Calculations on InₓAl₁₋ₓP (x = 0.125)/InₓGa₁₋ₓP (x = 0.0625), strained to In₀.₀₆₂₅Ga₀.₉₃₇₅P (001) with HSE06 with spin–orbit coupling yield an Ec(In₀.₀₆₂₅Ga₀.₉₃₇₅P) - Ec(In₀.₁₂₅Al₀.₈₇₅P) of 0.512 eV, an Ev(In₀.₁₂₅Al₀.₈₇₅P) - Ev(In₀.₀₆₂₅Ga₀.₉₃₇₅P) of -0.444 eV, a calculated Eg(In₀.₁₂₅Al₀.₈₇₅P) of 2.141 eV and a calculated Eg(In₀.₀₆₂₅Ga₀.₉₃₇₅P) of 2.208 eV.
With HSE06 with spin–orbit coupling, we obtain for MgS/Hg0.6875Zn0.3125S on GaAs(001) an Ec(Hg₀.₆₈₇₅Zn₀.₃₁₂₅S) - Ec(MgS) of -2.083 eV, an Ev(MgS) - Ev(Hg₀.₆₈₇₅Zn₀.₃₁₂₅S) of -1.414 eV, a calculated Eg(MgS) of 4.534 eV and a calculated Eg(Hg₀.₆₈₇₅Zn₀.₃₁₂₅S) of 1.037 eV.
Calculations on β-Al0.75In0.25GaO3/β-In0.25Ga1.75O3 on β-Ga2O3(−201) with a dielectric-dependent hybrid with spin–orbit coupling yield an Ec(β-In₀.₂₅Ga₁.₇₅O₃) - Ec(β-Al₀.₇₅In₀.₂₅GaO₃) of -0.560 eV, a calculated Eg(β-Al₀.₇₅In₀.₂₅GaO₃) of 5.527 eV and a calculated Eg(β-In₀.₂₅Ga₁.₇₅O₃) of 4.871 eV.
Calculations on InAs₁₋ₓPₓ (x = 0.3125)/InAs, strained to InAs (110) with HSE06 with spin–orbit coupling yield an Ec(InAs) - Ec(InAs₀.₆₈₇₅P₀.₃₁₂₅) of -0.091 eV, an Ev(InAs₀.₆₈₇₅P₀.₃₁₂₅) - Ev(InAs) of -0.085 eV, a calculated Eg(InAs₀.₆₈₇₅P₀.₃₁₂₅) of 0.475 eV and a calculated Eg(InAs) of 0.300 eV.
Calculations on LaₓBi₁₋ₓScO₃ (x = 0.5)/AgNbO₃, strained to GdScO₃ (001) with a dielectric-dependent hybrid with spin–orbit coupling (remark: this method failed a lab check: barrier for electrons) yield an Ec(AgNbO₃) - Ec(La₀.₅Bi₀.₅ScO₃) of -1.585 eV.
Calculations on AlₓGa₁₋ₓSb (x = 0.0625)/AlP₁₋ₓSbₓ (x = 0.6875), strained to GaAs₀.₃₁₂₅Sb₀.₆₈₇₅ (001) with HSE06 with spin–orbit coupling yield an Ec(AlP₀.₃₁₂₅Sb₀.₆₈₇₅) - Ec(Al₀.₀₆₂₅Ga₀.₉₃₇₅Sb) of -0.106 eV, an Ev(Al₀.₀₆₂₅Ga₀.₉₃₇₅Sb) - Ev(AlP₀.₃₁₂₅Sb₀.₆₈₇₅) of 0.700 eV, a calculated Eg(Al₀.₀₆₂₅Ga₀.₉₃₇₅Sb) of 0.740 eV and a calculated Eg(AlP₀.₃₁₂₅Sb₀.₆₈₇₅) of 1.334 eV.
With a dielectric-dependent hybrid with spin–orbit coupling, we obtain for La₀.₅Bi₀.₅Al₀.₅Sc₀.₅O₃/SrTiO₃, strained to La₀.₅Bi₀.₅Al₀.₅Sc₀.₅O₃ (001) (remark: this method failed a lab check: barrier for electrons) an Ec(SrTiO₃) - Ec(La₀.₅Bi₀.₅Al₀.₅Sc₀.₅O₃) of -0.737 eV.
Calculations on GaP/GaAs0.5625P0.4375 on AlP(001) with HSE06 with spin–orbit coupling yield an Ec(GaAs₀.₅₆₂₅P₀.₄₃₇₅) - Ec(GaP) of 0.063 eV, an Ev(GaP) - Ev(GaAs₀.₅₆₂₅P₀.₄₃₇₅) of -0.391 eV, a calculated Eg(GaP) of 2.149 eV and a calculated Eg(GaAs₀.₅₆₂₅P₀.₄₃₇₅) of 1.821 eV.
Calculations on In₀.₀₆₂₅Al₀.₉₃₇₅As₀.₅₆₂₅P₀.₄₃₇₅/GaAs₁₋ₓPₓ (x = 0.5625), strained to GaAs₀.₅P₀.₅ (001) with HSE06 with spin–orbit coupling yield an Ec(GaAs₀.₄₃₇₅P₀.₅₆₂₅) - Ec(In₀.₀₆₂₅Al₀.₉₃₇₅As₀.₅₆₂₅P₀.₄₃₇₅) of 0.472 eV, an Ev(In₀.₀₆₂₅Al₀.₉₃₇₅As₀.₅₆₂₅P₀.₄₃₇₅) - Ev(GaAs₀.₄₃₇₅P₀.₅₆₂₅) of -0.427 eV, a calculated Eg(In₀.₀₆₂₅Al₀.₉₃₇₅As₀.₅₆₂₅P₀.₄₃₇₅) of 1.948 eV and a calculated Eg(GaAs₀.₄₃₇₅P₀.₅₆₂₅) of 1.994 eV.
Calculations on Ge0.875Sn0.125/Si0.71875Ge0.1875Sn0.09375 on Si0.71875Ge0.1875Sn0.09375(001) with HSE06 with spin–orbit coupling yield an Ec(Si₀.₇₁₈₇₅Ge₀.₁₈₇₅Sn₀.₀₉₃₇₅) - Ec(Ge₀.₈₇₅Sn₀.₁₂₅) of -0.244 eV and an Ev(Ge₀.₈₇₅Sn₀.₁₂₅) - Ev(Si₀.₇₁₈₇₅Ge₀.₁₈₇₅Sn₀.₀₉₃₇₅) of 0.733 eV.
With HSE06 with spin–orbit coupling, we obtain for InₓGa₁₋ₓP (x = 0.875)/InAs₁₋ₓPₓ (x = 0.8125), strained to InP (001) an Ec(InAs₀.₁₈₇₅P₀.₈₁₂₅) - Ec(In₀.₈₇₅Ga₀.₁₂₅P) of -0.100 eV, an Ev(In₀.₈₇₅Ga₀.₁₂₅P) - Ev(InAs₀.₁₈₇₅P₀.₈₁₂₅) of -0.079 eV, a calculated Eg(In₀.₈₇₅Ga₀.₁₂₅P) of 1.345 eV and a calculated Eg(InAs₀.₁₈₇₅P₀.₈₁₂₅) of 1.166 eV.
With HSE06 with spin–orbit coupling, we obtain for Si₀.₁₈₇₅Ge₀.₇₈₁₂₅Sn₀.₀₃₁₂₅/Ge, strained to Ge (001) an Ec(Ge) - Ec(Si₀.₁₈₇₅Ge₀.₇₈₁₂₅Sn₀.₀₃₁₂₅) of -0.041 eV, an Ev(Si₀.₁₈₇₅Ge₀.₇₈₁₂₅Sn₀.₀₃₁₂₅) - Ev(Ge) of -0.097 eV, a calculated Eg(Si₀.₁₈₇₅Ge₀.₇₈₁₂₅Sn₀.₀₃₁₂₅) of 0.854 eV and a calculated Eg(Ge) of 0.716 eV.
Calculations on HgₓMg₁₋ₓTe (x = 0.3125)/Hg₀.₆₂₅Cd₀.₃₇₅Se₀.₂₅Te₀.₇₅, strained to MgTe (001) with HSE06 with spin–orbit coupling yield an Ec(Hg₀.₆₂₅Cd₀.₃₇₅Se₀.₂₅Te₀.₇₅) - Ec(Hg₀.₃₁₂₅Mg₀.₆₈₇₅Te) of -1.017 eV, an Ev(Hg₀.₃₁₂₅Mg₀.₆₈₇₅Te) - Ev(Hg₀.₆₂₅Cd₀.₃₇₅Se₀.₂₅Te₀.₇₅) of -0.460 eV, a calculated Eg(Hg₀.₃₁₂₅Mg₀.₆₈₇₅Te) of 1.613 eV and a calculated Eg(Hg₀.₆₂₅Cd₀.₃₇₅Se₀.₂₅Te₀.₇₅) of 0.135 eV.
Calculations on InₓAl₁₋ₓSb (x = 0.25)/GaSb, strained to GaSb (110) with HSE06 with spin–orbit coupling yield an Ec(GaSb) - Ec(In₀.₂₅Al₀.₇₅Sb) of -0.290 eV, an Ev(In₀.₂₅Al₀.₇₅Sb) - Ev(GaSb) of -0.196 eV, a calculated Eg(In₀.₂₅Al₀.₇₅Sb) of 1.079 eV and a calculated Eg(GaSb) of 0.593 eV.
With HSE06 with spin–orbit coupling, we obtain for GaAs0.5625P0.4375/AlAs0.3125P0.6875 on AlAs0.3125P0.6875(001) an Ec(AlAs₀.₃₁₂₅P₀.₆₈₇₅) - Ec(GaAs₀.₅₆₂₅P₀.₄₃₇₅) of -0.595 eV, an Ev(GaAs₀.₅₆₂₅P₀.₄₃₇₅) - Ev(AlAs₀.₃₁₂₅P₀.₆₈₇₅) of 0.741 eV, a calculated Eg(GaAs₀.₅₆₂₅P₀.₄₃₇₅) of 1.948 eV and a calculated Eg(AlAs₀.₃₁₂₅P₀.₆₈₇₅) of 2.094 eV.
Calculations on MgSe0.625Te0.375/Cd0.3125Mg0.6875Se on ZnTe(001) with HSE06 with spin–orbit coupling yield an Ec(Cd₀.₃₁₂₅Mg₀.₆₈₇₅Se) - Ec(MgSe₀.₆₂₅Te₀.₃₇₅) of -0.599 eV, an Ev(MgSe₀.₆₂₅Te₀.₃₇₅) - Ev(Cd₀.₃₁₂₅Mg₀.₆₈₇₅Se) of 0.426 eV, a calculated Eg(MgSe₀.₆₂₅Te₀.₃₇₅) of 2.798 eV and a calculated Eg(Cd₀.₃₁₂₅Mg₀.₆₈₇₅Se) of 2.624 eV.